First-principles data

Crystal, Space group, Theory, Remark, Result
Ag8SnSe6, Pmn21, r2SCAN+rVV10, it relaxed far from the starting structure, unit cell volume 677.1 Å³; number of atoms in the cell 30
zinc-blende BePo, "F4̄3m, cubic", r2SCAN, -, unit cell volume (8 atoms) 202.8 Å³
tetragonal Bi₂Sr₂CaCu₂O₈, "I4/mmm, tetragonal", LDA, -, conventional cell volume 406.1 Å³; number of formula units Z 2
NaAuC2N2, R-3, r2SCAN, -, unit cell volume (hexagonal axes) 928.9 Å³; number of atoms in the cell 54
Cs2TlNiO4, C2/m, r2SCAN+U, -, cell volume 679.7 Å³; number of atoms in the cell 32
C7H7N2NdO8, P-1, r2SCAN+rVV10, -, conventional cell volume 498.0 Å³; number of atoms in the cell 50
monoclinic ordered Cs₁.₅Na₀.₅AuSb, "Pm, monoclinic", PBEsol, -, cell volume V (8 atoms) 296.9 Å³; volume per atom 37.12 Å³
rhombohedral GeSb₂Te₄, "R3m, rhombohedral", rev-vdW-DF2, -, unit cell volume (hexagonal axes) 679.2 Å³; number of atoms in the cell 21
BaLaPt4, F-43m, PBEsol, -, unit cell volume (Z = 4) 476.2 Å³
monoclinic La₆Ir₂O, "P2₁/c, monoclinic", r2SCAN, -, unit cell volume 499.3 Å³; number of atoms in the cell 18; volume per atom 27.74 Å³
orthorhombic ScGe, "Pnma, orthorhombic", r2SCAN+SOC, -, unit cell volume (Z = 4) 152.3 Å³; volume per atom 19.04 Å³
Sc2Fe2Ge2C, C2/m, r2SCAN, -, volume of the conventional unit cell 206.6 Å³; number of atoms in the cell 14
monoclinic V₈Ga, "C2/m, monoclinic", r2SCAN, -, unit cell volume (Z = 2) 245.2 Å³
cuprostibite (Cu₂Sb), -, SCAN, -, unit-cell volume 95.22 Å³; number of atoms in the cell 6
tetragonal LiBa₄AgC₂O₁₀, "I4̄2m, tetragonal", HSE06, -, volume of the conventional unit cell 524.1 Å³; number of formula units Z 2
tetragonal ScCu₂, "I4/mmm, tetragonal", r2SCAN, -, unit cell volume 88.98 Å³; number of atoms in the cell 6; volume per atom 14.83 Å³
CaThAu2Sn2, P-4m2, r2SCAN, -, unit cell volume (6 atoms) 159.9 Å³; volume per atom 26.65 Å³
monoclinic TiWPt₂Si₄, "P2/m, monoclinic", PET-OMat-S (machine-learned potential), -, cell volume V (8 atoms) 120.1 Å³; volume per atom 15.01 Å³
zinc-blende CdTe, F-43m, r2SCAN, -, cell volume V 282.0 Å³; number of atoms in the cell 8
cubic Cs₂Sn₂O₃, "I2₁3, cubic", r2SCAN, -, volume of the conventional unit cell (Z = 4) 732.8 Å³
orthorhombic La₂Se, "Cmc2₁, orthorhombic", r2SCAN, -, cell volume (Z = 4) 418.7 Å³; volume per atom 34.89 Å³
tetragonal Ta₄Mo₃Mn, "P4/mmm, tetragonal", r2SCAN, -, volume of the conventional unit cell 128.4 Å³; number of formula units Z 1
tetragonal Sc₅Si₃, "I4/mcm, tetragonal", PBEsol, -, conventional cell volume (Z = 4) 595.6 Å³
rhombohedral CuAlSn₂O₆, "R3, rhombohedral", r2SCAN, -, unit cell volume (hexagonal axes) 326.2 Å³; number of atoms in the cell 30
Ni10AlGaAs2, I4/mmm, PBEsol, -, cell volume V 329.5 Å³; number of formula units Z 2
orthorhombic Re₃B, "Cmcm, orthorhombic", PBE, -, unit cell volume (Z = 4) 200.3 Å³
hexagonal KPbSb, "P6₃mc, hexagonal", HSE06, -, unit-cell volume (Z = 2) 232.0 Å³
trigonal CdS, "P3m1, trigonal", PBEsol, -, cell volume (Z = 8) 395.3 Å³
orthorhombic In₃B₅C, "Amm2, orthorhombic", SevenNet-0 (machine-learned potential), doubtful: it relaxed to a cell whose proportions differ from the given one's by over 8%, unit-cell volume 222.5 Å³; number of formula units Z 2
triclinic BiTa₂S₇, "P1̄, triclinic", r2SCAN+rVV10, -, cell volume (Z = 4) 816.4 Å³
trigonal SrBeO₂, "P3₁21, trigonal", r2SCAN, -, unit cell volume (Z = 3) 142.6 Å³
tetragonal Pt₅Mg, "P4/mmm, tetragonal", PBEsol, -, cell volume (6 atoms) 90.61 Å³